Calculated properties

With DFT (r2SCAN), we obtain for HfTh$_2$C$_2$Se$_2$ (I4$_1$/acd, tetragonal) a shear modulus of 58 GPa and a modulus of elasticity in tension of 143 GPa.
Calculations on MgFeF6 (P-1) with r²SCAN+U and HSE06 yield a vibrational frequency with the highest IR intensity of 537 cm⁻¹, an IR intensity of the most intense mode of 677 km/mol, an IR intensity summed over all modes of 2741 km/mol and a frequency of the highest polar LO mode of 710 cm⁻¹.
Calculations on C9H10AgNO2 (P21) with r²SCAN+rVV10 yield a ΔH$_f$ of -0.2 eV atom⁻¹.
Calculations on Ta3Ti3In2 (I4mm) with r²SCAN+SOC yield a N(E) within ~0.2 eV of E$_F$ of 0.732 states/eV per atom.